First-principles data

VNi₂Al (space group P4/mmm, No. 123), (110) facet, thickness t = 3.7 Å | HSE06 | computed band gap 0.0 eV [observed: bulk VNi2Al (Heusler, Fm-3m): band gap 0 eV (a metal, no gap)]
HgCd₂F₆ (space group P3₁12, No. 151), interstitial H atom | a hydrogen-like model (on r2SCAN+rVV10's band mass) (remark: a hydrogen-like estimate) | HSE06 donor ionisation energy of interstitial hydrogen (level below EC) 0.08 eV | deepest defect transition level measured from the nearer of the VBM and CBM (HSE06) 0.08 eV
Sr₃Ir₄Ga₄ (space group I4̄3m, No. 217) | r2SCAN | pressure coefficient of the highest-frequency mode 6.2 cm-1/GPa | mode Grüneisen parameter γ of the highest optical phonon 2.52 | minimum mode Grüneisen parameter for frequencies at or above 50 cm-1 0.0 | K0 109 GPa
PdAuAl2 (space group P-3m1) | LAK | formation enthalpy -0.4 eV atom⁻¹
beta-trisilicon tetranitride, Ga-on-Si substitution | HSE06 (remark: further charges may be stable) | (0/-1) CTL above the VBM 0.69 eV | (0/-1) CTL below the CBM 5.08 eV
Ag₂CuMnF₈ (space group I4̄m2, No. 119) | r2SCAN+U | total magnetic moment per atom 0.3 μB/atom
MgCoGa4 (space group Pmma) | r2SCAN | modulus of rigidity 46.4 GPa | E 119 GPa | Poisson's ratio σ 0.28 | theoretical density 6.35 g/cm³ | modulus of hydrostatic compression 91.9 GPa | universal elastic anisotropy (AU) 0.25
C₁₀H₁₈AgN₃O₆ (space group P1̄, No. 2) | r2SCAN+rVV10 | hydrostatic pressure coefficient of the energy gap -57.1 meV/GPa | computed dE_g/d ln V 0.91 eV | computed dE_g^dir/d ln V 0.91 eV | modulus of hydrostatic compression 16.0 GPa
amorphous O₆₆.₆₇Hf₁₆.₆₇Si₁₆.₆₇, interstitial Fe atom, ⟨…⟩ over sites | HSE06 (remark: this method failed its lab check; a learned potential made the glass) | effective Hubbard correlation energy U of the defect in the +2 charge state 3.18 eV | effective Hubbard correlation energy U of the defect in the +1 charge state 1.13 eV
PdSn4 on SiGe(110) | r2SCAN | interface energy 0.63 J/m2
Zr₃Pd₄Ge₄ (space group Immm, No. 71) | r2SCAN | elastic constant C44 72.4 GPa | elastic constant C55 65.1 GPa | elastic constant C66 92.6 GPa
Ba₃In₂TeO₉ (space group Immm, No. 71) | r2SCAN | energy offset between the first and second valence bands 0.23 eV
KPb2YBr8 (space group P2/m) | r2SCAN+rVV10 | ⟨q_Bader⟩(K) 0.84 e | ⟨q_Bader⟩(Pb) 1.24 e | ⟨q_Bader⟩(Y) 2.10 e | ⟨q_Bader⟩(Br) -0.68 e
Ti₃Ni₄Al (space group P4/mmm, No. 123) | r2SCAN | real permittivity ε′ at 633 nm 7.8 | imaginary permittivity ε″ at 633 nm 13
TiTa₆Nb₂ (space group P3̄m1, No. 164), (011̄3) facet | r2SCAN | WF 4.7 eV
Au5GeBi (space group P4/mmm) | HSE06 | computed band gap with SOC 0.00 eV
Sr2AlSbO6 (space group Fm-3m) | r2SCAN | atomic volume 12 A^3/atom
K₂BaOsO₅ (space group Immm, No. 71) | HSE06 | computed band gap 1.3 eV
BaNb2O4 (space group Pbcm), interstitial H | r2SCAN with HSE06 band edges | (0/-1) CTL above the VBM 0.04 eV | (0/-1) CTL below the CBM 1.42 eV
Sr₂GaSn (space group Amm2, No. 38) | SevenNet-l3i5 (machine-learned potential) | bulk modulus B0 30 GPa
NaEu2Te3 (space group C2/c) | r2SCAN+rVV10 | nearest-neighbour Eu–Te distance 3.17 Å | nearest-neighbour Na–Te distance 3.22 Å
Y₂CoRuSi₂ (space group P4̄m2, No. 115) | r2SCAN | average Bader volume of Y 16.9 Å³ | average Bader volume of Co 13.7 Å³ | average Bader volume of Ru 19.1 Å³ | average Bader volume of Si 21.2 Å³
TmPdAs (space group Pnma, No. 62) | r2SCAN+SOC (remark: The undoped crystal's own electrons and holes change the coefficient by 10 μV/K or more up to 10¹⁹ per cm³ at 300 K, up to 10²⁰ at 600 K and up to 10²⁰ at 900 K, and the second set's often at heavier doping and lower temperature too. Those values, of which some even have their sign reversed, hang on the gap, and on giving electrons and holes the same relaxation time. r2SCAN usually makes a gap too narrow. In the DFT code and without spin-orbit coupling, HSE06 gives these bands no gap) | undoped conductivity σ along lattice vector a divided by scattering time τ at 300 K 0.57 ×10¹⁸ per Ω m s | undoped conductivity σ along lattice vector a divided by scattering time τ at 600 K 2.1 ×10¹⁸ per Ω m s | undoped conductivity σ along lattice vector a divided by scattering time τ at 900 K 3.9 ×10¹⁸ per Ω m s | relaxation-time-normalized electrical conductivity of the undoped crystal parallel to the b axis at 300 K 5.1 ×10¹⁸ per Ω m s | relaxation-time-normalized electrical conductivity of the undoped crystal parallel to the b axis at 600 K 15 ×10¹⁸ per Ω m s | relaxation-time-normalized electrical conductivity of the undoped crystal parallel to the b axis at 900 K 24 ×10¹⁸ per Ω m s
clinopyroxene zinc metasilicate, interstitial Zn | HSE06 (remark: further charges may be stable) | (+2/0) CTL above the VBM 4.60 eV | (+2/0) CTL below the CBM 0.94 eV